Calculated properties

| Formula | Symmetry | Method | Remark | Result |
|---|---|---|---|---|
| Cu4AuPO4 | No. 129 | r2SCAN+rVV10 | - | total magnetization per formula unit 0.00 μB |
| LaCrS3 | No. 62 | r2SCAN+rVV10 | other calculations of this phase find no net moment | total spin moment per formula unit 3.0 μB |
| HfMn4Al8 | No. 139 | r2SCAN meta-GGA | - | magnetic moment 9.52 μB/formula unit |
| CrFe3B2 | No. 42 | GGA-PBEsol | the magnetic order is undecided | total spin moment 0.00 μB/formula unit |
| Na2ScIO6 | No. 148 | r2SCAN meta-GGA | - | magnetic moment per formula unit 0.00 μB |
| Ti3Ta2Mo2Zn | No. 123 | r2SCAN meta-GGA | - | total magnetic moment 0.00 μB/formula unit |
| Cu2ZnIn2Se5 | No. 20 | HSE06 hybrid DFT | - | magnetic moment 0.00 μB per formula unit |
| RbAgSe4 | P212121 | r2SCAN+rVV10 | - | magnetic moment 0.00 μB/formula unit |
| CdGaSbS | R3m | HSE06+D3 | - | net magnetic moment 0.00 μB/formula unit |
| BaOs2B2 | No. 139 | r2SCAN meta-GGA | - | magnetic moment per formula unit 0.00 μB |
| Na2Be2AsP | No. 51 | HSEsol | - | net magnetic moment 0.00 μB/formula unit |
| RuCoRh | P3m1 | GGA-PBEsol | another spin order may be lower | M_tot 1.37 μB per formula unit |